Compound	Space group	System	Method	Remark	Result
GaTeSe2	P1	-	r2SCAN+rVV10	-	Ga 4s orbital occupancy per atom 1.1; Ga 4s-band center vs. VBM (occupied states) -7.16 eV; Ga 4p orbital occupancy per atom 1.8; Te 5s orbital occupancy per atom 1.9; Te 5s-band center vs. VBM (occupied states) -10.76 eV; Te 5p orbital occupancy per atom 3.8
Sc2FeSi2	C2/m, monoclinic	-	r2SCAN	-	density 4.08 g/cc; decomposition energy ΔE_d (compound minus competing phases) -6 meV atom⁻¹; Fermi-level density of states 0.39 per eV per atom
2H-MoSe2	P63/mmc	-	r2SCAN with spin–orbit coupling	The undoped crystal's own electrons and holes change the coefficient by 10 μV/K or more up to 10¹⁸ per cm³ at 900 K, and the second set's often at heavier doping and lower temperature too. Those values hang on the gap, and on giving electrons and holes the same relaxation time. r2SCAN usually makes a gap too narrow. HSE06 gives these bands a gap of 1.46 eV	electrical conductivity per relaxation time σ/τ of the undoped material at 600 K 0.00033 ×10¹⁸ per Ω m s; electrical conductivity per relaxation time σ/τ of the undoped material at 900 K 0.019 ×10¹⁸ per Ω m s
NaPdPtO4	Imma, orthorhombic	-	r2SCAN	-	energy above the ground-state hull 22 meV atom⁻¹; energy of cohesion 4.06 eV/atom; density 7.22 g/cc; spin-orbit-corrected formation energy per atom -0.902 eV/atom
Ca2VO3	Immm	-0.8% uniaxial strain along [010]	HISS	-	magnetic moment 0.0 Bohr magnetons per atom
Ti8NiPd3	P4/mmm	-	r2SCAN	-	DOS at the Fermi level 0.61 per eV per atom
Cs2Ag2CdCl6	R-3m, rhombohedral	-	r2SCAN+rVV10	-	minimum silver–chlorine bond distance d_min 2.45 angstrom; minimum cadmium–chlorine bond distance d_min 2.61 angstrom; minimum cesium–chlorine bond distance d_min 3.52 angstrom
Y2GeTe4	C2/m, monoclinic	-	r2SCAN+rVV10	-	root-mean-square displacement of Y along one axis at 0 K 0.044 angstrom; root-mean-square displacement of Ge along one axis at 0 K 0.057 angstrom; root-mean-square displacement of Te along one axis at 0 K 0.041 angstrom
Ga3P2As	C2/m, monoclinic	-	PBEsol	-	lattice constant a 13.08 angstrom; unit-cell edge length b 3.887 angstrom; c-axis lattice parameter 11.05 angstrom; density 4.543 g/cc; average distance from each atom to its closest neighbor 2.331 angstrom; conventional-cell β 115.8 °
Mg5Zn	Cm, monoclinic	-	r2SCAN	-	rigidity modulus 19.0 GPa; tensile modulus 49.6 GPa; Poisson's ratio 0.31; density 2.48 g/cc; bulk modulus B 43.0 GPa; Ranganathan–Ostoja-Starzewski anisotropy index 0.92
Cs2BaGe2Te4	C2/m, monoclinic	-	PBEsol	-	heat of formation -0.8 eV/atom
Au2HfO5	P-1, triclinic	-	r2SCAN	-	density 10.31 g/cc; decomposition energy ΔE_d (compound minus competing phases) 72 meV atom⁻¹; energy of cohesion 4.87 eV/atom